Calculated properties

Ba3Sn6As4S15 (R3m, #160); r2SCAN+rVV10; magnetic moment: 0.0 μB per atom
CsCdIBr2 (P4/mmm, #123); r2SCAN+rVV10; ρ_calc: 4.92 g/cc; formation energy ΔE_cp relative to the most competing phases: 35 meV per atom; atomization energy per atom: 2.65 eV per atom
BaIn6 (Cmmm, #65), wavelength: 633, thickness: 10; PBEsol, from the optical spectrum; Drude plasma frequency: 5.48 eV
HfSeS (F-43m, #216); r2SCAN+rVV10; calculated band-gap energy: 0.6 eV